Calculated properties

compound	symmetry	system	functional	remark	result
OZn	-	lithium-nitrogen pair (Li_Zn–N_O)	r²SCAN	the host may rearrange around Li_Zn–N_O(+2)	metastable (3+/2+) level relative to the valence band maximum -0.76 eV; metastable (2+/+) level relative to the valence band maximum 0.31 eV
GaInO4Zn	P2/m, No. 10	nitrogen-tin pair (N_O–Sn_Ga), ordered alloy	HSE	-	metastable (2+/+) level relative to the valence band maximum 0.38 eV; metastable (2+/+) level's depth below the conduction band minimum 2.61 eV
monoclinic O2Zr	-	silicon-strontium pair (Si_Zr–Sr_Zr)	r²SCAN	a level of Si_Zr–Sr_Zr may be missing	metastable (−/2−) level relative to the valence band maximum 0.84 eV
beta-Si3N4	P63/m	C on Si's site next to interstitial O	HSE	C_Si–O_i(0) can rearrange into a lower defect; C_Si–O_i can rearrange into a lower defect	metastable (0/−) level relative to the valence band maximum 3.15 eV; metastable (0/−) level's depth below the conduction band minimum 2.62 eV
monoclinic HfO2	P2_1/c, No. 14	lanthanum-strontium pair (La_Hf–Sr_Hf)	HSE	the host may rearrange around La_Hf–Sr_Hf(-1)	metastable (−/2−) level relative to the valence band maximum 1.88 eV; metastable (−/2−) level's depth below the conduction band minimum 3.81 eV
quartz (O2Si)	P3_221, No. 154	arsenic-oxygen pair (As_Si–O_i)	HSE	-	metastable (−/2−) level relative to the valence band maximum 7.14 eV; metastable (−/2−) level's depth below the conduction band minimum 0.65 eV
cubic O3Sc2	Ia-3, No. 206	aluminum-vacancy pair (Al_Sc–Va_Sc)	r²SCAN	-	metastable (0/−) level relative to the valence band maximum 1.29 eV; metastable (−/2−) level relative to the valence band maximum 1.04 eV; metastable (2−/3−) level relative to the valence band maximum 1.15 eV
HfO4Zr	Pc, No. 7	magnesium-silicon pair (Mg_Hf–Si_Hf), ordered alloy	r²SCAN	some electrons of Mg_Hf–Si_Hf(-4) may be the host's own; Mg_Hf–Si_Hf(-4) may not be converged	metastable (3−/4−) level relative to the valence band maximum 4.51 eV
GaN	-	fluorine atom occupying a nitrogen lattice site (F_N)	r²SCAN	-	metastable (2+/+) level relative to the valence band maximum 2.27 eV; metastable (+/0) level relative to the valence band maximum 1.91 eV
hexagonal La2O3	P-3m1, No. 164	strontium-strontium pair (Sr_La–Sr_La)	HSE	the host may rearrange around Sr_La–Sr_La(0)	metastable (0/−) level relative to the valence band maximum 1.70 eV; metastable (0/−) level's depth below the conduction band minimum 3.61 eV
β-Ga2O3	C2/m, No. 12	carbon-iron pair (C_O–Fe_Ga)	HSE	the host may rearrange around C_O–Fe_Ga(+5); C_O–Fe_Ga(+5) may not be converged	metastable (5+/4+) level relative to the valence band maximum 2.66 eV; metastable (5+/4+) level's depth below the conduction band minimum 1.53 eV
bixbyite In2O3	Ia-3	W on In's site next to a vacancy of In	HSE	-	metastable (2+/+) level relative to the valence band maximum 1.21 eV; metastable (2+/+) level's depth below the conduction band minimum 1.39 eV; metastable (+/0) level relative to the valence band maximum 1.04 eV; metastable (+/0) level's depth below the conduction band minimum 1.57 eV
4H-CSi	-	boron-fluorine pair (B_C–F_i)	r²SCAN	B_C–F_i(+4) may not be converged	metastable (4+/3+) level relative to the valence band maximum 0.34 eV
InP	-	carbon-carbon pair (C_P–C_P)	r²SCAN	-	metastable (2+/+) level relative to the valence band maximum 0.63 eV
anatase TiO2	I41/amd	F on O's site next to N on O's site	r²SCAN	F_O–N_O(+8) may not be converged	metastable (8+/7+) level relative to the valence band maximum 0.37 eV
sinoite (N2OSi2)	-	fluorine-vacancy pair (F_O–Va_N)	HSE	F_O–v_N can rearrange into a lower defect	metastable (2+/+) level relative to the valence band maximum 2.16 eV; metastable (2+/+) level's depth below the conduction band minimum 4.45 eV
hafnon (HfO4Si)	-	nitrogen-yttrium pair (N_O–Y_Hf)	r²SCAN	the host may rearrange around N_O–Y_Hf(+1)	metastable (2+/+) level relative to the valence band maximum -0.05 eV
α-BeO	-	boron-vacancy pair (B_Be–Va_O)	r²SCAN	B_Be–v_O(-3) can rearrange into a lower defect; B_Be–v_O can rearrange into a lower defect	metastable (2−/3−) level relative to the valence band maximum 6.95 eV